DFT (PBEsol) run on orthorhombic Rb₂LiBi intermetallic (No. 63) finished: lowest optical phonon at the zone centre (negative if imaginary) = 39.52 cm⁻¹
DFT (r2SCAN) run on tetragonal K₂HgSiSe₄ (No. 121), uniaxial [001] strain of -2.4% finished: lowest optical phonon at the zone centre (negative if imaginary) = 32.78 cm⁻¹, mean electronic relative permittivity = 5.209, long-wavelength refractive index (mean over directions) = 2.282, birefringence (extraordinary less ordinary index) = 0.420
N12 run on Ba2CaMoO6 (C2/m) finished: lowest optical phonon at the zone centre (negative if imaginary) = 35.30 cm⁻¹
PET-MAD-S 1.6 (machine-learned potential) run on TiVGe (P4/nmm) finished: lowest optical phonon at the zone centre (negative if imaginary) = 119.3 cm⁻¹
DFT (r2SCAN) run on rhombohedral Al₅N₂As₃ (No. 160), in the Al₅N₂P₃ lattice finished: lowest optical phonon at the zone centre (negative if imaginary) = 47.11 cm⁻¹
DFT (PBEsol) run on cubic Cu₃AsS₄ (No. 215), uniaxial [110] strain of -1% finished: lowest optical phonon at the zone centre (negative if imaginary) = 79.61 cm⁻¹
DFT (PBEsol) run on tetragonal Nb₃VMo₄ intermetallic (No. 123) finished: lowest optical phonon at the zone centre (negative if imaginary) = 60.13 cm⁻¹
hybrid DFT (HSE06) run on tetragonal ZrCu₄ZnAl₂ intermetallic (No. 123) finished: lowest optical phonon at the zone centre (negative if imaginary) = 70.14 cm⁻¹
optB88-vdW run on Hf2RuCu (Fm-3m) finished: lowest optical phonon at the zone centre (negative if imaginary) = 109.8 cm⁻¹
MACE-MPA-0 (machine-learned potential) run on orthorhombic Sr₂Zn₃ intermetallic (No. 71) finished: lowest optical phonon at the zone centre (negative if imaginary) = 52.82 cm⁻¹
DFT (PBEsol) run on orthorhombic Al₃P₂As (No. 44), -0.8% (001) biaxial strain finished: lowest optical phonon at the zone centre (negative if imaginary) = 103.6 cm⁻¹, mean lattice thermal conductivity at 300 K = 40.78 W/(m K), mean lattice thermal conductivity at 300 K with a single isotope of each element = 40.78 W/(m K)
PET-OMAD-S (machine-learned potential) run on trigonal In₆P₄AsSb (No. 156) finished: lowest optical phonon at the zone centre (negative if imaginary) = 26.77 cm⁻¹, mean lattice thermal conductivity at 300 K = 6.450 W/(m K), lattice thermal conductivity across the c axis at 300 K = 7.548 W/(m K), lattice thermal conductivity along the c axis at 300 K = 4.254 W/(m K), mean lattice thermal conductivity at 300 K with a single isotope of each element = 6.467 W/(m K)